[r²SCAN] RbGdSe₂O₈ (C2/m): VB effective density of states at 300 K = 8.6e+20 per cm³, E(VB) − E(VB−1) in the spin channel of the valence-band maximum = 0.00 eV, absolute energy difference between the majority- and minority-spin VBMs = 0.02 eV
[r²SCAN+rVV10] CrZnCsTe₃ (P2₁/m): VB effective density of states at 300 K = 1.4e+19 per cm³, E(VB) − E(VB−1) in the spin channel of the valence-band maximum = 0.05 eV, absolute energy difference between the majority- and minority-spin VBMs = 0.16 eV
[r²SCAN+U] CoThF6 (R-3): VB effective density of states at 300 K = 2.5e+21 per cm³, E(VB) − E(VB−1) in the spin channel of the valence-band maximum = 0.00 eV, absolute energy difference between the majority- and minority-spin VBMs = 0.89 eV
[r²SCAN+U] langasite-type NbFe₃Ba₃Si₂O₁₄: VB effective density of states at 300 K = 1.2e+20 per cm³, E(VB) − E(VB−1) in the spin channel of the valence-band maximum = 0.07 eV, absolute energy difference between the majority- and minority-spin VBMs = 0.24 eV